{"formula": "La2W2O9", "sg": "P-1", "case": "interstitial W", "xc": "r2SCAN with HSE06 band edges", "unpaired electron number in the q = 0 state": 0.00}
{"formula": "RbTl2GaF6", "sg": "P21/c", "xc": "r2SCAN", "per-atom electron population of the occupied Rb(4p) states": 5.9, "band center ε_4p − E_VBM of occupied Rb states [eV]": -7.93, "per-atom electron population of the occupied Tl(6s) states": 1.8, "band center ε_6s − E_VBM of occupied Tl states [eV]": -1.74, "per-atom electron population of the occupied Tl(6p) states": 0.4, "band center ε_6p − E_VBM of occupied Tl states [eV]": -2.33}
{"formula": "FeRuIr3", "sg": "C2/m", "xc": "r2SCAN", "DOS at the Fermi level (SOC included) [per eV per atom]": 0.82, "cohesive energy including spin-orbit coupling [eV atom⁻¹]": 6.02}
{"formula": "SrLa₂Te₄", "sg": "Imma", "xc": "r2SCAN+rVV10", "hull distance [meV/atom]": 87, "atomization energy per atom [eV atom⁻¹]": 4.76, "volumetric mass density [g/cm³]": 5.20, "ΔHf (incl. SOC) [eV atom⁻¹]": -1.838}
{"formula": "AgMn(SeO₄)₂", "sg": "C2/m", "xc": "HSE06", "calculated smallest direct band-gap energy Eg,dir [eV]": 2.09}
{"formula": "K2Be5As4", "sg": "Cmcm", "xc": "r2SCAN", "average QTAIM charge of K [e]": 0.75, "average QTAIM charge of Be [e]": 1.55, "average QTAIM charge of As [e]": -2.32}
{"formula": "rutile germania", "sg": "P4₂/mnm", "case": "Si–N defect pair (Si_Ge–N_O)", "xc": "HSE06", "remark": "N_O–Si_Ge(+5) may not be converged; shallow levels aren't counted", "highest stable charge state [e]": 5}
{"formula": "TiPt₂S₂Se₄", "sg": "P3m1", "xc": "r2SCAN+D3(BJ)", "volumetric mass density [g/cm³]": 7.186, "nearest-neighbor distance averaged over all atoms [Å]": 2.472, "a-axis length [Å]": 3.614, "cell length c [Å]": 16.71, "average Ti-site bond length (6 nearest neighbors) [Å]": 2.515}